Computed values

With r2SCAN meta-GGA, we obtain for SrCa₂B₁₈ (#123) an interband onset of 2.42 eV, a sunlight absorbed by an opaque piece of 72 %, a daylight through a 10 nm film of 70 %, a width of hyperbolic range of 0.00 eV and a mean interband ε2 from 800 to 2500 nm of 0.01.
With r2SCAN+rVV10, we obtain for TlInS (#11) an interband onset of 0.34 eV, a sunlight absorbed by an opaque piece of 55 %, a daylight through a 10 nm film of 27 %, a width of hyperbolic range of 0.00 eV and a mean interband ε2 from 800 to 2500 nm of 10.
Calculations on In₂Se₃ (indium(III) selenide) (#167) with r2SCAN+rVV10 yield an interband onset of 0.31 eV, a sunlight absorbed by an opaque piece of 67 %, a daylight through a 10 nm film of 48 %, a width of hyperbolic range of 0.00 eV and a mean interband ε2 from 800 to 2500 nm of 1.7.